Formula; Space group; Case; Functional; Remark; Result; measured
SrMgPt2Si2; P-3m1; -; r2SCAN; -; "shear modulus of elasticity 44.8 GPa; E 117 GPa; Poisson ratio (ν) 0.30; ρ 8.04 g cm⁻³; bulk modulus 95.9 GPa; universal elastic anisotropy (AU) 0.51"; -
Rb3Sc3TiSe8; R-3m; -; r2SCAN+rVV10; -; "Ti–Se nearest-neighbor distance 2.61 Å; Sc–Se nearest-neighbor distance 2.70 Å; Rb–Se nearest-neighbor distance 3.36 Å"; -
P4/nmm ThOSe(001)/P-3m1 SnSe2(0001); -; -; r2SCAN+rVV10; -; "work per unit area to separate the interface into two free surfaces 0.247 J/m²; shortest film–substrate distance 3.59 Å; interface dipole -0.125 eV"; -
TiMoC2; P63/mmc; -; r2SCAN; -; compression modulus 314 GPa; -
A15 Cr3Ir; -; -; rev-vdW-DF2; -; Cr spin magnetic moment ms 0.82 μB; -
Ti5VFe4; P4/mmm; -; r2SCAN + SOC; -; "orbital magnetic moment of vanadium with spins along c -0.019 μB; V orbital moment for magnetization along the a axis -0.019 μB"; -
crystalline Zr3TiC4 gate electrode on a-ZrO2; -; -; r2SCAN with HSE06 band edges; "a learned potential made the glass; doubtful"; barrier height ΦBp 3.36 eV; -
ZrSc7Sb4; I-42m; -; WC; doubtful: it includes the strain energy of another functional's geometry; heat of formation -0.83 eV atom⁻¹; -
trigonal Te; P3121; interstitial Cu; HSE06; -; Ec − ε(+/0) 0.00 eV; -
UCl4F; I4/m; -; r2SCAN+rVV10; -; heat of formation -2.34 eV atom⁻¹; -
TaRuRhGe; I-4m2; -; r2SCAN; -; "Ta 5d PDOS at EF (states/eV/Ta atom) 0.27; Ru 4d PDOS at EF (states/eV/Ru atom) 0.19; Rh 4d PDOS at EF (states/eV/Rh atom) 0.21; Ge 4s PDOS at EF (states/eV/Ge atom) 0.005; Ge 4p PDOS at EF (states/eV/Ge atom) 0.11"; -
ScPd4Au; Cmmm; -; r2SCAN; -; calculated fundamental gap including spin–orbit effects 0.00 eV; -
ordered MgSe0.5S0.5; R-3m; holes; HSE06 + SOC; -; "thermoelectric power (TEP) at 300 K with doping of 1e+18 per cubic centimetre 470 μV/K; thermoelectric power (TEP) at 300 K with doping of 1e+19 per cubic centimetre 277 μV/K; thermoelectric power (TEP) at 300 K with doping of 1e+20 per cubic centimetre 123 μV/K; thermoelectric power (TEP) at 300 K with doping of 1e+21 per cubic centimetre 46 μV/K"; -
SrZr2Se4; Cmcm; -; r2SCAN+rVV10; -; "electric field gradient Vzz at Sr 4.69 ×10²¹ V/m²; electric field gradient asymmetry η at the strontium nucleus 0.51; Sr quadrupolar coupling magnitude 34.6 MHz; highest Sr NQR frequency 5.65 MHz; electric field gradient Vzz at Zr -3.09 ×10²¹ V/m²; electric field gradient asymmetry η at the zirconium nucleus 0.65"; -
Sc6AlN7; Immm; -; HSE06; -; lowest optical phonon frequency at Γ (imaginary shown as negative) -70.76 1/cm; -
KMgAs; P4/nmm; -; HSE06; -; calculated electronic band gap 1.92 eV; -
ZrTi6N7; R-3m; -; MACE-MPA-0 (machine-learned potential); -; compression modulus 250 GPa; -
Mg3RhAg2In3; P-62m; -; r2SCAN; -; compression modulus 76 GPa; -
Be4SiN4; Cm; (11-1) surface; r2SCAN; -; surface energy γ 2.46 J/m²; -
Tl3BiSe4; I4/mmm; -; LDA; -; compression modulus 54 GPa; -
D019 Fe3Ge; P63/mmc; +2.4% uniaxial strain along [0001], other dimensions held; LDA; -; magnetization M 1.51 μB per atom; unstrained Fe3Ge (ε (hexagonal), P63/mmc): saturation moment per atom 1.65 μB
InGaZnO4 glass; -; Pb substituting for In (Pb(In)), mean of the individual site values; HSE06; "this method missed its lab check; a learned potential made the glass; only 3 of 6 sites gave a value; often inside a band"; "unrelaxed charge transition level from E_VBM, +1 → 0 in the +1 geometry 2.91 eV; vertical trap depth below the conduction band edge for q = +1 → 0 -0.22 eV"; -
Y3Pt2Ge4; C2/m; -; r2SCAN; -; "elastic modulus c11 160 GPa; elastic modulus c12 79.3 GPa; elastic modulus c13 70.7 GPa; elastic modulus c22 204 GPa; elastic modulus c23 86.3 GPa; elastic modulus c33 164 GPa"; -
Na3TiCl6; P21/c; -; HSE06; -; maximum absolute local magnetic moment on Ti (atomic-sphere integration) 0.83 μB; -
NaLi3BaB6O12; R-3; (0001) surface, outermost layer Ba, subsurface 3 O; r2SCAN; -; "occupied surface-state level above the bulk VBM 0.11 eV; average surface stress (fxx + fyy)/2 (positive in tension) 0.2 N/m"; -
inverse Heusler Mn2NiSn; -; (110) surface; r2SCAN; -; vacuum work function 4.33 eV; -
Cs4SbBr; C2/c; -; r2SCAN+rVV10; -; calculated electronic band gap 0.50 eV; -
normal spinel ZnFe2O4; -; -; HSE06; -; "Λ50 at 300 K (phonon BTE, HSE06) 144.7 nm; 4ph share of the total scattering rate of heat-carrying phonons at 300 K (HSE06 phonon BTE) 6.6 %"; -
Zn3In5; Cmmm; -; r2SCAN; -; "⟨q_Bader⟩(Zn) -0.06 e; ⟨q_Bader⟩(In) 0.04 e"; -
half-Heusler ScPdBi; F-43m; electrons; r2SCAN + SOC; The undoped crystal's own electrons and holes change the coefficient by 10 μV/K or more up to 10¹⁹ per cm³ at 300 K, up to 10²⁰ at 600 K and up to 10²⁰ at 900 K, and the second set's often at heavier doping and lower temperature too. Those values, of which some even have their sign reversed, hang on the gap, and on giving electrons and holes the same relaxation time. HSE06 gives these bands a gap of 0.24 eV; "thermoelectric power (TEP) at 900 K with doping of 1e+18 per cubic centimetre 5 μV/K; thermoelectric power (TEP) at 900 K with doping of 1e+19 per cubic centimetre -9 μV/K; thermoelectric power (TEP) at 900 K with doping of 1e+20 per cubic centimetre -136 μV/K; thermoelectric power (TEP) at 900 K with doping of 1e+21 per cubic centimetre -159 μV/K"; -
Sc4InN3; P63/mmc; -; Boltzmann equation in r2SCAN; "without scattering by electrons; metallic, and in good metals electrons carry most of the heat; the lattice part leaves out scattering by electrons, so may be too high"; "lattice thermal conductivity anisotropy ratio κ_max/κ_min at 300 K (BTE, r2SCAN) 2.57; lowest principal lattice thermal conductivity at 300 K from the phonon Boltzmann equation with r2SCAN force constants 6.82 W/mK; isotropic average of the lattice thermal conductivity at 300 K at the r2SCAN level 13.96 W/mK"; -
Ti2S3Te; P3m1; -; HSE06+D3(BJ); -; lowest optical phonon frequency at Γ (imaginary shown as negative) 43.92 1/cm; -